Computed values

compound & space group & method & result \\
\hline
Li3Tl3CdBr8 & R-3m & r²SCAN+rVV10 & principal EFG component V$_{zz}$ at the Cd site 1.29 ×10²¹ V/m²; cadmium electric field gradient (EFG) asymmetry parameter 0.00 \\
NH4Fe(SO4)2 & R3 & r²SCAN+U+rVV10 & principal EFG component V$_{zz}$ at the N site 0.69 ×10²¹ V/m²; nitrogen electric field gradient (EFG) asymmetry parameter 0.00; modulus of the nitrogen nuclear quadrupole coupling e²Qq/h 0.343 MHz; position of the highest-frequency peak in the nitrogen NQR spectrum 0.257 MHz; principal EFG component V$_{zz}$ at the Fe site -0.43 ×10²¹ V/m²; iron electric field gradient (EFG) asymmetry parameter 0.15 \\